DFT results

[r²SCAN] ScMgPt4Ga2 (P4/mmm): ⟨q_Bader⟩(Sc) = 1.66 e, ⟨q_Bader⟩(Mg) = 1.64 e, ⟨q_Bader⟩(Pt) = -1.14 e, ⟨q_Bader⟩(Ga) = 0.63 e
[r²SCAN+rVV10] cubic SrBi3 (Pm-3m, no. 221), Bi–Sr antisite pair, charge: 0: swap energy ΔE_swap for two nearby atoms = 1.90 eV